Simulation summary

MnCoIrSn (F-43m, cubic); r2SCAN; modulus of elasticity in shear 72.8 GPa; modulus of elasticity 193 GPa; Poisson's ratio (μ) 0.33; density 12 g/cm³; modulus of hydrostatic compression 184 GPa; universal anisotropic index 1.5
TaWS3Se, free-standing 2D crystal; mBEEF (remark: doubtful); electron work function 5.89 eV